When C13H16O3 (space group P21) is calculated with r2SCAN+rVV10, the hole mass 2° off the c-axis is 12 m₀, the b-axis hole mass m_h,b is 16 m₀ and the hole mass 2° off the bc-plane normal is 18 m₀.
We ran r2SCAN+U on CrBa2F6 (space group No. 64) and found that its b-axis hole mass m_h,b is 5.3 m₀ and its effective mass of holes in the c direction is 6.3 m₀.
We ran r2SCAN+rVV10 on RbNaI2 (space group R-3m) and found that its effective hole mass parallel to the ab plane is 2.7 m₀ and its effective mass of holes in the c direction is 2.7 m₀.
We ran r2SCAN+rVV10 on WSe6AtCl6 (space group No. 2) and found that its m_h* at 19° from [110] is 2.9 m₀ and its m_h* at 14° from [1−10] is 18 m₀.